r²SCAN predicts that Ca3ZnON2 (space group P4/mmm, no. 123) has a quadrupole coupling size (O) of 1.34 MHz, a highest NQR line (O) of 0.402 MHz, a field gradient Vzz (N) of 4.04 ×10²¹ V/m², a field gradient's asymmetry (N) of 0.00, a quadrupole coupling size (N) of 2.00 MHz and a highest NQR line (N) of 1.50 MHz. r²SCAN predicts that CaLaPt8Ga2 (space group P6/mmm, no. 191) has a quadrupole coupling size (La) of 60.9 MHz, a highest NQR line (La) of 13.1 MHz, a field gradient Vzz (Ga) of -10.5 ×10²¹ V/m², a field gradient's asymmetry (Ga) of 0.00, a quadrupole coupling size (Ga) of 43.3 MHz and a highest NQR line (Ga) of 21.6 MHz. r²SCAN gives Sc2PtZn2 (space group Cmmm, no. 65) a quadrupole coupling size (Zn) of 25.2 MHz and a highest NQR line (Zn) of 7.53 MHz. r2SCAN+rVV10 gives C17H18ClNO (space group P-1) a quadrupole coupling size (N) of 3.14 MHz, a highest NQR line (N) of 2.46 MHz, a field gradient Vzz (Cl) of 35.2 ×10²¹ V/m², a field gradient's asymmetry (Cl) of 0.13, a quadrupole coupling size (Cl) of 69.5 MHz and a highest NQR line (Cl) of 34.9 MHz. r2SCAN+rVV10 predicts that ZnScInSe3 (space group P2_1/m, no. 11) has a quadrupole coupling size (Sc) of 4.64 MHz, a highest NQR line (Sc) of 0.993 MHz, a field gradient Vzz (In) of 3.78 ×10²¹ V/m², a field gradient's asymmetry (In) of 0.52, a quadrupole coupling size (In) of 70.6 MHz and a highest NQR line (In) of 11.5 MHz. r²SCAN predicts that K2CuMnS4 (space group Fddd) has a quadrupole coupling size (Cu) of 2.88 MHz, a highest NQR line (Cu) of 1.57 MHz, a field gradient Vzz (Mn) of 0.56 ×10²¹ V/m², a field gradient's asymmetry (Mn) of 0.46, a quadrupole coupling size (Mn) of 4.49 MHz and a highest NQR line (Mn) of 1.30 MHz. r²SCAN predicts that Ba2MgZn3 (space group Cmcm) has a quadrupole coupling size (Mg) of 8.04 MHz and a highest NQR line (Mg) of 2.40 MHz. r2SCAN+U+rVV10 predicts that Rb2SrMnI6 (space group R-3, no. 148) has a quadrupole coupling size (Sr) of 11.4 MHz, a highest NQR line (Sr) of 1.90 MHz, a field gradient Vzz (Mn) of 0.32 ×10²¹ V/m², a field gradient's asymmetry (Mn) of 0.00, a quadrupole coupling size (Mn) of 2.56 MHz and a highest NQR line (Mn) of 0.767 MHz. r²SCAN gives RbErO2 (space group R-3m, no. 166) a quadrupole coupling size (O) of 0.063 MHz and a highest NQR line (O) of 0.019 MHz. r2SCAN+rVV10 predicts that Ba6Sb2NSe (space group P2_1/c, no. 14) has a quadrupole coupling size (N) of 0.630 MHz, a highest NQR line (N) of 0.565 MHz, a field gradient Vzz (Se) of -3.82 ×10²¹ V/m² and a field gradient's asymmetry (Se) of 0.92. r²SCAN gives Ta2Ge (space group I4/mcm) a quadrupole coupling size (Ge) of 58.5 MHz and a highest NQR line (Ge) of 9.75 MHz. r²SCAN predicts that CaLaPt8B2 (space group P6/mmm, no. 191) has a quadrupole coupling size (La) of 74.9 MHz, a highest NQR line (La) of 16.1 MHz and a field gradient's asymmetry (B) of 0.00. r²SCAN predicts that BaSrPdF6 (space group Aea2) has a quadrupole coupling size (Sr) of 30.4 MHz and a highest NQR line (Sr) of 5.05 MHz. r²SCAN gives SrCoPH (space group P4/nmm, no. 129) a quadrupole coupling size (Co) of 29.1 MHz, a highest NQR line (Co) of 6.23 MHz, a field gradient Vzz (P) of -0.11 ×10²¹ V/m², a field gradient's asymmetry (P) of 0.00, a field gradient Vzz (H) of 0.04 ×10²¹ V/m² and a field gradient's asymmetry (H) of 0.00. r²SCAN predicts that La2RuAgN (space group P4/mmm, no. 123) has a quadrupole coupling size (N) of 1.55 MHz and a highest NQR line (N) of 1.16 MHz. r²SCAN predicts that CsS2AtO8 (space group C2/m, no. 12) has a quadrupole coupling size (S) of 8.88 MHz, a highest NQR line (S) of 4.57 MHz, a field gradient Vzz (At) of -489 ×10²¹ V/m² and a field gradient's asymmetry (At) of 0.07.